Calculated properties

## Rb2Zn2O3 [C2/m]
r²SCAN results
volume: 16.4 Å³ per atom

## wurtzite-derived MgGeN2, N vacancy defect, position 4a, x/a = 0.1, y/b = 0.14, z/c = 0.41
DD-RSH-CAM results
transition level above valence band (+3/+2): 1.16 eV
transition level below conduction band (+3/+2): 3.69 eV
transition level above valence band (+2/+1): 1.20 eV
transition level below conduction band (+2/+1): 3.66 eV
transition level above valence band (+1/0): 3.43 eV
transition level below conduction band (+1/0): 1.42 eV

## C16H18S2 [P-1]
r2SCAN+rVV10 results
elastic constant (C44): 6.0 GPa
elastic constant (C55): 7.0 GPa
elastic constant (C66): 5.0 GPa
elastic constant (C14): -0.2 GPa
elastic constant (C15): 1.1 GPa
elastic constant (C16): 1.3 GPa

## SrLaInO4 (strontium lanthanum indium oxide) [Pca21, #29], N substituting for O, position 4a, x/a = 0.03, y/b = 0.95, z/c = 0.69
r2SCAN with HSE06 band edges results
remark: further charges may be stable
unpaired electrons (charge +3): 0.00
unpaired electrons (charge 0): 1
unpaired electrons (charge -1): 0.00

## Mg2Rh5CuSi2 (magnesium rhodium copper silicide) [P4/mbm, #127]
r²SCAN results
volume: 14.3 Å³ per atom

## Ti-Mn-Pd-Cd compound TiMnPdCd [Pmmm, #47], -1.5% (010) biaxial strain
GGA-PBEsol results
remark: doubtful
net magnetic moment: 0.27 μB per atom

## alpha-quartz GeO2, +1.5% (0001) biaxial strain
GGA-PBEsol results
energy relative to the unstrained cell: 1.252 meV/atom
mean in-plane stress, positive in tension: 0.978 GPa

## c-Si, complex of substitutional Bi and a F interstitial defect
HSE results
binding energy (positive if they attract) (Fermi level at the valence band's top): -0.48 eV
binding energy (positive if they attract) (Fermi level at mid-gap): 0.41 eV
binding energy (positive if they attract) (Fermi level at the conduction band's bottom): 0.84 eV
binding energy (positive if they attract) (between neutral defects): 1.51 eV

## MgBiSe2Br [C2/m]
PET-OMat-S (machine-learned potential) results
volume: 27.6 Å³ per atom

## MnCoIrSi (manganese cobalt iridium silicide) [F-43m, #216]
r²SCAN results
mean on site force constant (Mn): 231 N/m
mean on site force constant (Co): 149 N/m
mean on site force constant (Ir): 234 N/m
mean on site force constant (Si): 143 N/m

## Ti3SiC [Pnma]
r²SCAN results
states at the Fermi level: 0.54 per eV per atom

## TlInSe2 [R3m], temperature: 300, bands: hse06, carriers: electrons, doping: 19
AMSET without the carriers' screening of phonons (r2SCAN's bands fitted to HSE06's, with spin-orbit coupling) results
mobility of electrons at 300 K by AMSET: 110 cm²/(V s)
mobility of electrons at 300 K by AMSET along the second-best axis: 86 cm²/(V s)
share of polar phonons in the pure crystal's scattering of electrons at 300 K: 99 %
rate at which polar phonons scatter electrons in the pure crystal at 300 K: 67.8 per ps
mobility with 10¹⁹ electrons per cm³ at 300 K by AMSET: 95 cm²/(V s)
conductivity with 10¹⁹ electrons per cm³ at 300 K by AMSET: 152 S/cm
experimental value: TlInSe2 (I4/mcm): electron mobility 225 cm²/(V s)

## FeSn(PO4)2 [P21/m, #11], at T = 600 K
r2SCAN+U results
cubic forces at classical thermal displacements percent of harmonic: 18
four phonon percent of heat carrying phonons scattering: 14
tunnelling percent of conductivity: 14

## Cs2TeCl4I2 [I4/m, #87]
r²SCAN results
calculated smallest direct gap: 2.212 eV

## Rh-Pt-Cu compound Rh4Pt3Cu [C2/m, #12]
r²SCAN results
interband ε2 (3 eV): 13
interband ε2 (5 eV): 4.7

## BaSrCa4P2Bi2 [I4mm, #107]
TASK results
calculated band gap: 2.65 eV